First-principles data

Compound	Space group	Case	Theory	Remark	E_form (E_F at midgap) [eV]
LiGeBO₄	I4̄, no. 82	vacant Li site (Va_Li), in the growth that favours it most	r2SCAN with HSE06 band edges	further charges may be stable	0.78
Sr₂Ta₂O₇ (strontium pyrotantalate)	Cmcm, no. 63	vacant O site (Va_O), site 8f at 0 0.21 0.01, in the growth that favours it most	r2SCAN with HSE06 band edges	further charges may be stable; The perfect crystal gains by a distortion that a defect or a carrier set off in another calculation, so it is probably unstable at 0 K, and these numbers are for the undistorted form	-2.11